When TiNbSe$_{2}$ (space group P$\bar{3}$m1, #164) is calculated with r2SCAN, the unit-cell volume is 69.72 Å³ and the number of atoms in the cell is 4.

When LiUI$_{6}$ (space group C2, #5) is calculated with r²SCAN+rVV10, the volume of the conventional unit cell is 634.1 Å³ and the number of formula units Z is 2.

We ran LDA on In$_{2}$Al$_{3}$As$_{2}$Sb$_{3}$ (space group R3m, #160) and found that its unit cell volume (hexagonal axes) is 841.2 Å³, its number of formula units Z is 3 and its volume per atom is 28.04 Å³.

We ran MACE-MPA-0 (machine-learned potential) on manganese telluride (space group I$\bar{4}$m2, #119) (remark: doubtful) and found that its unit cell volume is 132.3 Å³ and its number of formula units Z is 2.

We ran PBEsol on NbW (space group Pm$\bar{3}$m, #221) and found that its volume of the conventional unit cell (2 atoms) is 32.93 Å³ and its volume per atom is 16.47 Å³.

When CuZn$_{2}$NiS$_{4}$ (space group I$\bar{4}$2m, #121) is calculated with r2SCAN, the cell volume V (16 atoms) is 294.1 Å³ and the volume per atom is 18.38 Å³.

When helium (space group Im$\bar{3}$m, #229) is calculated with rVV10 (remark: doubtful: two programs disagree under rVV10), the conventional cell volume (2 atoms) is 30.10 Å³ and the volume per atom is 15.05 Å³.

We ran LDA on KRbAg$_{2}$O$_{4}$ (space group Amm2, #38) and found that its unit-cell volume is 292.5 Å³ and its number of atoms in the cell is 16.

We ran PBE+U on Gd2InGe2 (space group P4/mbm) and found that its cell volume is 238.4 Å³ and its number of formula units Z is 2.

When BiSn$_{2}$Se$_{2}$I$_{3}$ (space group C2/m, #12) is calculated with r²SCAN+rVV10, the unit cell volume is 1099 Å³ and the number of formula units Z is 4.

When Bi$_{2}$Sb$_{4}$O$_{8}$BrCl (space group I4/mmm, #139) is calculated with PBEsol, the unit cell volume is 521.1 Å³ and the number of formula units Z is 2.

We ran PBEsol on iron distannide (space group Fmmm, #69) and found that its cell volume V is 435.3 Å³ and its number of atoms in the cell is 24.

When Ti3GeO8 (space group P-43m) is calculated with r2SCAN, the conventional cell volume is 111.4 Å³ and the number of formula units Z is 1.

We ran PBEsol on Ca$_{2}$CdAsSb (space group Cmc2$_{1}$, #36) and found that its unit cell volume (Z = 4) is 540.5 Å³ and its volume per atom is 27.02 Å³.

When Ag$_{2}$TaSbO$_{6}$ (space group P2$_{1}$, #4) is calculated with r²SCAN+rVV10, the volume of the conventional unit cell (Z = 4) is 544.4 Å³.

We ran r2SCAN on Mg$_{5}$OSe$_{4}$ (space group I$\bar{4}$m2, #119) and found that its unit cell volume (20 atoms) is 440.8 Å³ and its volume per atom is 22.04 Å³.